First-principles data

compound & space group & theory & result \\
\hline
Y12Os2Cu2Ag3 & Immm & DFT-r2SCAN & unit cell volume (Z = 2) 983.1 Å³; volume per atom 25.87 Å³ \\
Rb2ThO3 & Immm & r²SCAN+rVV10 & volume of the conventional unit cell (Z = 2) 235.6 Å³ \\
Br4FLi5 & I4/mmm & DFT-PBE & conventional cell volume (Z = 2) 411.0 Å³ \\
MoPd2Ti3 & P-3m1 & MACE-MPA-0 (machine-learned potential) & unit cell volume 188.8 Å³; number of formula units Z 2 \\
SnTe4Y5 & I4/m & DFT-r2SCAN & unit cell volume 592.6 Å³; number of formula units Z 2 \\
Pb4S4SnTe & R3m & HSE06+D3 & cell volume (hexagonal axes, Z = 3) 786.0 Å³ \\
Ag2Ga3Zn3 & R32 & DFT-PBEsol & unit cell volume (hexagonal axes, Z = 3) 378.3 Å³ \\
S3SeZn4 & Pmn21 & r²SCAN+rVV10 & unit cell volume 321.4 Å³; number of atoms in the cell 16 \\
YAgAs2 & Pnma & DFT-r2SCAN & cell volume (Z = 4) 330.6 Å³ \\
In3La & Pm-3m & PBE+SOC & volume of the unit cell (4 atoms) 110.2 Å³ \\
HfSSe5Zr2 & P3m1 & rev-vdW-DF2 & volume of the conventional unit cell (Z = 1) 221.2 Å³ \\
Al2Cu2IrNi2Pt & P-4m2 & DFT-PBEsol & cell volume 100.1 Å³; number of formula units Z 1 \\
antiperovskite AlCY3 & - & optB88-vdW & volume of the unit cell (Z = 1) 115.9 Å³; volume per atom 23.19 Å³ \\
tantalum & P63/mmc & spline MEAM (force field) & unit-cell volume (12 atoms) 228.1 Å³ \\
NiTa2 & Fddd & DFT-PBE & cell volume V 756.0 Å³; number of atoms in the cell 48 \\
hafnium silicate & F-43m & DFT-PBE & volume of the conventional unit cell (Z = 4) 555.1 Å³; volume per atom 23.13 Å³ \\